First-principles data

DFT (r2SCAN) predicts that Na4ThMo4O16 (I41/a) has a magnetic moment of 0.00 μB per formula unit. r2SCAN+U predicts that GaTi3O6 (Pmn21) (remark: the magnetic order is undecided) has a magnetic moment of 0.13 μB per formula unit. DFT (r2SCAN) predicts that Cu2 Mg1 S3 (Cc, monoclinic) has a net magnetic moment of 0.00 μB/formula unit. DFT (r2SCAN) gives BaCuNiO3 (P-1) (remark: the magnetic order is undecided) a total spin moment of 0.00 μB per formula unit. r2SCAN+rVV10 gives Ca3 Cd1 Se4 (P4̄3m, cubic) a magnetic moment of 0.00 μB/formula unit. rVV10 gives CuV2S4 (Fd-3m) (remark: in its own antiferromagnetic order) a net moment per formula unit of 0.00 μB. DFT (r2SCAN) predicts that Ag2 K3 (C2/c, monoclinic) has a magnetic moment of 0.00 μB per formula unit. hybrid DFT (HSE06) predicts that double perovskite Ba₂CoWO₆ has a total magnetic moment of 3.0 μB per formula unit. r2SCAN+rVV10 gives Bi2Te3 (Immm) a total magnetization per formula unit of 0.00 μ_B. DFT (r2SCAN) predicts that Bi1 F6 In1 Rb2 (C2/m, monoclinic) has a net magnetic moment of 0.00 μB/formula unit. DFT (r2SCAN) predicts that YIn7 (Fm-3m) has a magnetic moment of 0.00 μB per formula unit. DFT (r2SCAN) predicts that Sr2Al3Ge (P-6m2) has a total spin moment per formula unit of 0.00 μB. DFT (PBE) predicts that La2 Sb3 Sr3 (P6₃/mcm, hexagonal) has a magnetic moment of 0.00 μB per formula unit. r2SCAN+rVV10 gives InGaS2 (R3m) a total spin moment of 0.00 μB/formula unit. DFT (PBE) gives Cl6 Cr1 K1 Mn1 (Pc, monoclinic) a total magnetic moment per formula unit of 8.00 μB. DFT (r2SCAN) predicts that LiSiBO4 (I-4) has a total spin moment per formula unit of 0.00 μB. DFT (r2SCAN) predicts that YbIrIn (Pnma) has a total magnetic moment of 0.00 μB/formula unit. DFT (r2SCAN) predicts that MoGeSi (P4/nmm) has a net magnetic moment of 0.00 μB per formula unit. r2SCAN+U predicts that Li1 Ni1 O4 Sn1 (Imma, orthorhombic) has a total magnetic moment of 1.00 μB per formula unit. PBEsol+SOC gives Fe2 Re2 Sc1 Ti1 (Imm2, orthorhombic) (remark: another spin order may be lower) a total magnetic moment of 3.16 μB per formula unit. hybrid DFT (HSE06) predicts that Al4 Co5 (I4/mmm, tetragonal) has a net magnetic moment of 7.74 μB per formula unit. rev-vdW-DF2 predicts that Bi₂Sb₂C₃H₆Te₅Cl₂ (P1, triclinic) has a magnetic moment of 0.00 μB/formula unit. hybrid DFT (HSE06) predicts that Ga1 La3 O6 (Cmc2₁, orthorhombic) has a net magnetic moment of 0.00 μB per formula unit. DFT (r2SCAN) predicts that Li3 Pd1 (Fm3̄m, cubic) has a magnetic moment per formula unit of 0.00 μB. DFT (r2SCAN) predicts that Ag3AlF8 (P1) has a magnetic moment of 0.00 μB/formula unit. DFT (r2SCAN) predicts that La3 Y1 (C2/m, monoclinic) has a total magnetic moment per formula unit of 0.00 μB. r2SCAN+rVV10 predicts that Hg3MoO4 (P2/c) has a total spin moment per formula unit of 0.00 μB. r2SCAN+rVV10 predicts that Ag1 Cl2 F2 (P4/mbm, tetragonal) has a total magnetic moment of 0.00 μB/formula unit. DFT (r2SCAN) predicts that Ca3 Ni4 Si4 (Immm, orthorhombic) has a net magnetic moment of 0.00 μB per formula unit. r2SCAN+rVV10 gives Hf2 Lu1 Ru3 Si3 (Ima2, orthorhombic) a magnetic moment of 0.00 μB/formula unit. DFT-LDA predicts that Al1 As2 Fe1 O6 (R3m, rhombohedral) (remark: another spin order may be lower) has a total spin moment of 5.0 μB per formula unit. DFT (PBE) gives Zr2Mn3Sn (R-3m) a magnetic moment of 1.39 μB per formula unit.